First-principles data

Q: What does r²SCAN with HSE06 band edges give for beta-sodium gallate (remark: only lower bounds)?
A: The p-type Fermi-level pinning energy relative to the valence band maximum is 1.08 eV and the n-type doping limit (E_CBM − E_F) is -1.04 eV.

Q: What does r²SCAN with HSE06 band edges give for Ca2CuZn2P3 (space group P63/mmc, No. 194)?
A: The p-type Fermi-level pinning energy relative to the valence band maximum is -0.65 eV and the n-type doping limit (E_CBM − E_F) is 0.39 eV.